Computed values

When BaAg2SnSb2 [P-3m1] is calculated with r²SCAN+rVV10, the Ba 5d partial density of states at the Fermi level per eV per Ba atom is 0.047, the Ag 4d partial density of states at the Fermi level per eV per Ag atom is 0.015, the Sn 5s partial density of states at the Fermi level per eV per Sn atom is 0.007, the Sn 5p partial density of states at the Fermi level per eV per Sn atom is 0.054, the Sb 5s partial density of states at the Fermi level per eV per Sb atom is 0.008 and the Sb 5p partial density of states at the Fermi level per eV per Sb atom is 0.086.
When BaAlTaO₅ [C2/c] is calculated with r2SCAN, the convex hull distance ΔE_hull is 39 meV per atom, the cohesive energy is 6.74 eV atom⁻¹, the ρ_calc is 6.26 g/cm^3 and the SOC-corrected formation energy is -3.269 eV atom⁻¹.
We ran r²SCAN+rVV10 on BaNdInO₄ [P2₁/c] (remark: 4f moments left out) and found that its total magnetic moment per atom is 0.0 μ_B/atom.
We ran r2SCAN on Ti₂PtCu [P2₁/m] and found that its calculated VBM–CBM gap is 0.0 eV.
When Gd3Co3Ga [Cmcm] is calculated with r2SCAN, the number of 4s electrons per gallium atom in filled states is 1.2, the Ga 4s-band center vs. E_F (occupied states) is -6.87 eV, the number of 4p electrons per gallium atom in filled states is 2.5 and the Ga 4p-band center vs. E_F (occupied states) is -2.48 eV.
We ran r2SCAN on Ni5Pt7 [Pmm2] and found that its mean atomic volume is 14 Å^3/atom.
When Ba₂LaPaS₆ [P2₁/c] is calculated with r2SCAN, the non-SOC r2SCAN band gap is 2.29 eV.
When GeNbTe6 [C2/m] is calculated with r²SCAN+rVV10, the Ge 4s partial density of states at the Fermi level per eV per Ge atom is 0.097, the Ge 4p partial density of states at the Fermi level per eV per Ge atom is 0.12, the Nb 4d partial density of states at the Fermi level per eV per Nb atom is 0.84, the Te 5s partial density of states at the Fermi level per eV per Te atom is 0.014 and the Te 5p partial density of states at the Fermi level per eV per Te atom is 0.36.
When RbBiMnI₆ [P312] is calculated with r²SCAN+U+rVV10, the in-plane (ab) hole effective mass is 8.1 m₀ and the effective hole mass along the crystallographic c axis is 23 m₀.
We ran r2SCAN on AgZnBeAlSe₄ (103) [I4̄] and found that its E_surf is 0.5 J/m2.
We ran PBEsol on Cs2Ca2Br5Cl [Amm2] and found that its v_t (polycrystal) is 1.714 km/s and its elastic Debye temperature θ_D is 174.6 K.
When Ca₂LaSe₃ [Immm] is calculated with r²SCAN+rVV10, the ρλ along the worst axis is 27.7 ×10⁻¹⁶ Ω m².